Ba2PdS3 (space group Immm) by r2SCAN+rVV10 (remark: has imaginary modes) -> largest imaginary phonon frequency -87 1/cm, maximum phonon wavenumber 364 1/cm